Calculated properties

* GeSi5 in P2/m, No. 10: DFT-PBEsol lowest optical phonon at the zone centre (negative if imaginary) 89.77 cm⁻¹, mean linear thermal expansion coefficient at 300 K 2.511 10⁻⁶/K, mean Grüneisen parameter at 300 K 0.405, heat capacity at constant pressure at 300 K 123.12 J/(mol K), entropy at 298.15 K 131.88 J/(mol K)